DFT results

Task: estimate the r2SCAN result for La$_2$Pt$_4$AlGe$_3$ [P$\bar{4}$m2].
Answer: formation energy per atom -1.1 eV per atom

Q: What does HSE06+D3 give for CsGdZnTe$_3$ [Cmcm]?
A: The formation energy per atom is -1.3 eV per atom.

Q: What does GAM give for Bi$_3$SbS$_4$Te$_2$ [Cm] (remark: doubtful: it includes the strain energy of another functional's geometry)?
A: The formation energy per atom is -0.2 eV per atom.

Task: estimate the HSE06 result for K$_6$Cd$_3$O [C2/m].
Answer: formation energy per atom -0.3 eV per atom

Q: What does r2SCAN give for ZnSi$_2$O$_5$ [Cccm]?
A: The formation energy per atom is -2.7 eV per atom.

Task: estimate the LDA result for BaSbO3 [C2/m].
Answer: formation energy per atom -2.4 eV per atom

Q: What does PET-OMat-S (machine-learned potential) give for InAl$_3$N$_3$P [Amm2]?
A: The formation energy per atom is -0.6 eV per atom.

Task: estimate the MACE-MPA-0 (machine-learned potential) result for TaMo$_5$ [P$\bar{3}$m1].
Answer: formation energy per atom -0.1 eV per atom

Q: What does r²SCAN+U give for Li$_4$BaCu$_3$F$_{12}$ [Im$\bar{3}$]?
A: The formation energy per atom is -2.8 eV per atom.

Q: What does MACE-MPA-0 (machine-learned potential) give for Y$_4$Te$_3$Se$_3$S [C2]?
A: The formation energy per atom is -1.6 eV per atom.

Task: estimate the HSE06 result for Cu$_2$CoSiSe$_2$Te$_2$ [C2] (remark: not the ground state; doubtful: it includes the strain energy of another functional's geometry).
Answer: formation energy per atom -0.4 eV per atom

Task: estimate the r2SCAN result for Sr$_2$InGe [Amm2].
Answer: formation energy per atom -0.7 eV per atom

Task: estimate the PBEsol result for Na2NiBeGa4As3 [R3m].
Answer: formation energy per atom -0.4 eV per atom

Q: What does r²SCAN+rVV10 give for ScInSb2 [P1]?
A: The formation energy per atom is -0.6 eV per atom.

Task: estimate the r2SCAN result for V$_2$RhIrGe$_2$ [Pm].
Answer: formation energy per atom -0.5 eV per atom

Task: estimate the PBEsol result for HfNb$_3$CN$_3$ [Pm$\bar{3}$m].
Answer: formation energy per atom -1.2 eV per atom

Q: What does r2SCAN give for ScZr$_2$Au [Immm]?
A: The formation energy per atom is -0.3 eV per atom.

Task: estimate the r2SCAN result for Mn14FeCo [P4/mmm].
Answer: formation energy per atom 0.0 eV per atom

Q: What does r2SCAN give for PdSnGe [P3m1]?
A: The formation energy per atom is -0.3 eV per atom.

Q: What does r2SCAN give for Pr$_2$Zn$_7$Al [P$\bar{4}$m2]?
A: The formation energy per atom is -0.4 eV per atom.

Q: What does r²SCAN+U give for a random alloy of Ni0.25Mg1.75GeO4 [Fd-3m]?
A: The formation energy per atom is -2.5 eV per atom.

Task: estimate the r2SCAN result for Rb2BrCl5 [P21/m].
Answer: formation energy per atom -1.2 eV per atom

Q: What does r²SCAN+U give for CuZnAs$_2$O$_7$ [P2$_1$/c]?
A: The formation energy per atom is -1.4 eV per atom.

Q: What does PBEsol give for Rb2CaThO4 [P2/m]?
A: The formation energy per atom is -2.7 eV per atom.

Q: What does PBEsol give for Ga$_3$Al$_2$N$_4$P [Cm]?
A: The formation energy per atom is -0.7 eV per atom.

Task: estimate the HSE06, corrected for spin-orbit coupling result for B2 TiOs [Pm-3m].
Answer: formation energy per atom -0.9 eV per atom

Task: estimate the HSE06 result for ordered Cd$_{0.6}$Zn$_{0.4}$S$_{0.6}$Se$_{0.4}$ [Imm2].
Answer: formation energy per atom -0.8 eV per atom

Q: What does r²SCAN+rVV10 give for TlLaSiSe$_4$ [P2$_1$]?
A: The formation energy per atom is -1.2 eV per atom.

Task: estimate the OFR2 result for CaY$_3$In$_8$ [R3m] (remark: doubtful: it includes the strain energy of another functional's geometry).
Answer: formation energy per atom -0.4 eV per atom

Q: What does r2SCAN give for NaBaAgHfSe$_4$ [I$\bar{4}$]?
A: The formation energy per atom is -1.4 eV per atom.

Q: What does BEEF-vdW give for ordered Na$_{1.25}$Li$_{0.75}$S [Pm]?
A: The formation energy per atom is -1.2 eV per atom.

Task: estimate the HSE06 result for ZnCrF$_6$ [R$\bar{3}$].
Answer: formation energy per atom -2.6 eV per atom